ZnBeSi2As4 (I-4, #82); r²SCAN; volume: 20.2 Å³/atom
FeIn2SnO6 (P1); r²SCAN+U; volume: 12.2 Å³/atom
CsMnI3 (P63/mmc); r²SCAN + SOC; magnetic anisotropy constant: 0.20 MJ/m³; magnetic anisotropy energy: 0.25 meV per magnetic atom
Zr2FeS4 (Cm, #8); r²SCAN + SOC; magnetic anisotropy constant: 0.13 MJ/m³; magnetic anisotropy energy: 0.12 meV per magnetic atom
Hf6C (R-3); phonons alone in PBEsol, at 300 K; mean free path of electrons at 300 K: 3.5 nm
Sn2UNaS6 (R3, #146); r²SCAN+rVV10; site moments (U): 1.24 μB
In2NiSc (I4/mmm, #139); r²SCAN; mean Bader basin volume (Sc): 11.8 Å³; mean Bader basin volume (Ni): 16.7 Å³; mean Bader basin volume (In): 23.6 Å³
Bi2WO6 (C2/m); r²SCAN + SOC; valence spin splitting: 0.00 meV; valence spin splitting coefficient α: 0.00 eV Å; conduction spin splitting: 0.00 meV; conduction spin splitting coefficient α: 0.00 eV Å
Au3Zr2Mg, (101)-oriented film, about 12 Å thick ({301} on the underlying tetragonal axes), with Ag for the outermost Au; PBEsol; mean distance to the nearest neighbour: 2.838 Å; height between the outermost atoms: 11.09 Å; distance from a replaced site to the nearest atom of the rest of the film: 2.896 Å
lithium lanthanum tetraphosphate (C2/c, #15), free holes; r²SCAN + SOC (remark: The holes are so heavy that they may hop rather than move in bands, which the calculation assumes); Seebeck coefficient at 600 K (doping 1e+18 per cm³): 870 μV/K; Seebeck coefficient at 600 K (doping 1e+19 per cm³): 671 μV/K; Seebeck coefficient at 600 K (doping 1e+20 per cm³): 473 μV/K; Seebeck coefficient at 600 K (doping 1e+21 per cm³): 274 μV/K
La5SiBi2 (Pnma, #62); r²SCAN+rVV10; mean Bader charge (La): 1.09 e; mean Bader charge (Si): -2.03 e; mean Bader charge (Bi): -1.71 e
ZrSr2Se4 (Pbam, #55); r²SCAN+rVV10; field gradient Vzz (Sr): -4.15 ×10²¹ V/m²; field gradient's asymmetry (Sr): 0.93; quadrupole coupling size (Sr): 30.6 MHz; highest NQR line (Sr): 4.73 MHz; field gradient Vzz (Zr): -8.46 ×10²¹ V/m²; field gradient's asymmetry (Zr): 0.25
LaCu2CmO4 (R-3m, #166); r²SCAN+U; formation energy: -2.49 eV/atom
HfMg2Sc5 (I4/mmm, #139); r²SCAN; field gradient Vzz (Mg): -0.44 ×10²¹ V/m²; field gradient's asymmetry (Mg): 0.00; quadrupole coupling size (Mg): 2.14 MHz; highest NQR line (Mg): 0.641 MHz; field gradient Vzz (Hf): 4.59 ×10²¹ V/m²; field gradient's asymmetry (Hf): 0.00
ZnCaO2 (Pna2_1, #33), O_i; r²SCAN with HSE06 band edges; zero phonon line (hole capture at charge -1): 1.96 eV; relaxation energy (hole capture at charge -1): 1.38 eV
Ga3ZnCu4Ca2 (P-4m2, #115); r²SCAN; unscreened plasma energy of free electrons: 6.05 eV; least unscreened plasma energy over polarisations: 5.51 eV; lowest plasmon: 12.71 eV; plasmonic quality −ε1/ε2 at 633 nm: 1.1; sunlight absorbed by an opaque piece: 25 %; daylight through a 10 nm film: 32 %
BaAg2RuCl8 (P-1); r²SCAN+rVV10; hole mass (at 12° from [01−1]): 3.7 m_e; hole mass (at 9° from [011]): 9.4 m_e; hole mass (at 3° from the normal to the bc plane): 20 m_e
Sc4CSe2S (P2/m, #10); r²SCAN; states at the Fermi level: 0.34 per eV per atom
Ta2Y4LaO12 (Cm, #8); SevenNet-l3i5 (machine-learned potential); formation energy: -3.31 eV/atom
Li2InBr3 (P-4m2), at 4 GPa; r²SCAN; lowest optical phonon at the zone centre (negative if imaginary): 30.91 cm⁻¹; mean electronic relative permittivity: 4.114; long-wavelength refractive index (mean over directions): 2.028; birefringence (extraordinary less ordinary index): -0.146
TeSe5 (C2, #5), mobile electrons; HSE06 + SOC; Seebeck coefficient at 600 K (doping 1e+18 per cm³): -479 μV/K; Seebeck coefficient at 600 K (doping 1e+19 per cm³): -288 μV/K; Seebeck coefficient at 600 K (doping 1e+20 per cm³): -146 μV/K; Seebeck coefficient at 600 K (doping 1e+21 per cm³): -87 μV/K
In5Ag3Ba2 (P-4m2, #115); r²SCAN; theoretical band gap: 0.00 eV
Ga-1212 (GaCu2YSr2O7); r²SCAN; electron density of states mass: 2.1 m_e; effective density of conduction states at 300 K: 7.8e+19 per cm³; distance to the next conduction band of its spin: 0.00 eV; hole mass: 0.58 m_e; hole density of states mass: 2.3 m_e; effective density of valence states at 300 K: 8.6e+19 per cm³
NbP4O12 (C2/c, #15), at 600 K; r²SCAN; cubic forces at classical thermal displacements percent of harmonic: 19
Ca2Ba3Si2N6 (C2/c, #15), v_N, site 8f at 0.06 0.45 0.37; HSE06; transition level above valence band (+3/+2): 0.37 eV; transition level below conduction band (+3/+2): 2.26 eV; transition level above valence band (+2/+1): 0.84 eV; transition level below conduction band (+2/+1): 1.80 eV; transition level above valence band (+1/0): 2.37 eV; transition level below conduction band (+1/0): 0.26 eV
Sr2FeCrAsO3 (P4/nmm), neutral Fe vacancy, Fe-rich; r²SCAN; formation energy: 0.60 eV
PbSrBa2Te4 (P2/m, #10); HSE06; theoretical band gap: 2.64 eV
V2ZnBa2O8 (P2_1/c, #14); r²SCAN; elastic constant (C46): -0.6 GPa
InPt4Eu (F-43m, #216), (100)-oriented surface, top layer Eu, then 2 Pt; r²SCAN; work function: 2.56 eV
RhPBr2 (C2/m, #12); HSE06+D3; formation energy: -0.41 eV/atom
Pd2SrGe2 (I4/mmm, #139), (101)-oriented surface, top layer half a plane of Sr, then Pd; r²SCAN; tensile surface stress averaged over directions: 0.9 N/m
BiBa3N2 (Cmcm, #63); r²SCAN+rVV10; mean Bader basin volume (Ba): 30.1 Å³; mean Bader basin volume (Bi): 64.9 Å³; mean Bader basin volume (N): 13.9 Å³